Calculated properties

Cd3 Hg1 S3 Te1 (R3m) by PET-OMat-S (machine-learned potential) → stiffness matrix element C44 14.20 GPa, Poisson's ratio (Voigt–Reuss–Hill average) 0.346, longitudinal wave speed cL in a polycrystal 3.484 km s⁻¹, speed of sound (shear waves, polycrystal) 1.690 km s⁻¹, θD from the mean sound velocity 184.8 K
Pd2 Sr1 (P63/mmc) by r²SCAN → 400–700 nm absorption cross section per volume of a sphere in water in the small-particle limit 17 μm²/μm³, 700–1350 nm absorption cross section per volume of a sphere in water in the small-particle limit 4.9 μm²/μm³
ordered GaSb0.75As0.25 (I-42m), antisite Sb on the Ga sublattice by r2SCAN+rVV10 with HSE06 band edges → emission FWHM at 300 K for electron capture in charge state +2 0.21 eV
Bi2 Pd4 Sb2 Zr3 (I-42m), (001) surface plane, outermost layer half a plane of ZrBi2, subsurface 2 Pd by r²SCAN → average surface stress (fxx + fyy)/2 (positive in tension) 0.9 N/m